* antiperovskite InSc3C, conduction electrons: HSE06 with spin–orbit coupling Seebeck coefficient at 600 K (doping 1e+18 per cm³) -28 μV/K, Seebeck coefficient at 600 K (doping 1e+19 per cm³) -30 μV/K, Seebeck coefficient at 600 K (doping 1e+20 per cm³) -46 μV/K, Seebeck coefficient at 600 K (doping 1e+21 per cm³) -59 μV/K
* beta-MoSi2 (space group P6222), conduction electrons: r2SCAN with spin–orbit coupling (remark: The undoped crystal's own electrons and holes change the coefficient by 10 μV/K or more up to 10¹⁹ per cm³ at 300 K, up to 10²⁰ at 600 K and up to 10²⁰ at 900 K, and the second set's often at heavier doping and lower temperature too. Those values, of which some even have their sign reversed, hang on the gap, and on giving electrons and holes the same relaxation time. HSE06 gives these bands a gap of 0.54 eV) Seebeck coefficient at 600 K (doping 1e+18 per cm³) -6 μV/K, Seebeck coefficient at 600 K (doping 1e+19 per cm³) -76 μV/K, Seebeck coefficient at 600 K (doping 1e+20 per cm³) -172 μV/K, Seebeck coefficient at 600 K (doping 1e+21 per cm³) -63 μV/K
* SrLaAgTe2S (space group Cmcm), holes: r2SCAN with spin–orbit coupling Seebeck coefficient at 600 K (doping 1e+18 per cm³) 569 μV/K, Seebeck coefficient at 600 K (doping 1e+19 per cm³) 374 μV/K, Seebeck coefficient at 600 K (doping 1e+20 per cm³) 199 μV/K, Seebeck coefficient at 600 K (doping 1e+21 per cm³) 74 μV/K
* beta-Ge3N4, p-type carriers: r2SCAN with spin–orbit coupling Seebeck coefficient at 600 K (doping 1e+18 per cm³) 772 μV/K, Seebeck coefficient at 600 K (doping 1e+19 per cm³) 574 μV/K, Seebeck coefficient at 600 K (doping 1e+20 per cm³) 375 μV/K, Seebeck coefficient at 600 K (doping 1e+21 per cm³) 177 μV/K